Simulation summary

With r2SCAN+U+rVV10 and HSE06, we obtain for triclinic C₁₀H₁₆CoO₁₀ (No. 2) a strongest infrared line of 3499 cm-1, a strongest infrared line's intensity of 4032 km/mol, a total infrared intensity of 21075 km/mol and a highest polar longitudinal frequency of 3590 cm-1.

Calculations on triclinic Rb₄Nb₂Si₈O₂₃ (No. 2) with r²SCAN yield a strongest infrared line of 968 cm-1, a strongest infrared line's intensity of 6041 km/mol, a total infrared intensity of 31663 km/mol and a highest polar longitudinal frequency of 1204 cm-1.